Simulation summary

When Mg3In2Se6 (space group R3, No. 146) is calculated with r²SCAN+rVV10, the spontaneous polarisation is 49.3 μC/cm², the upper bound on the polarization switching barrier is 44.0 meV/atom, the upper bound on the polar well depth is 37.7 meV/atom, the upper bound on the ideal switching field is 18.5 MV/cm and the energy difference ΔE (non-polar reference minus polar structure) is 37.7 meV/atom.
We ran r²SCAN+U, at 0 K, by one route on LiFeO2 (space group Pna2_1, No. 33) and found that its spontaneous polarisation is 87.5 μC/cm².